DFT results

| Compound | Space group | Functional | Remark | Heat of formation [eV atom⁻¹] | measured |
|---|---|---|---|---|---|
| V2CdCl6 | C2/m | r2SCAN+D3(BJ) | not the ground state | -1.6 | - |
| BaAl2O4 | Pmmn | r2SCAN | - | -3.2 | BaAl2O4 (P63): formation enthalpy = -557.88 kcal/mol, or -3.456 eV/atom (298 K) |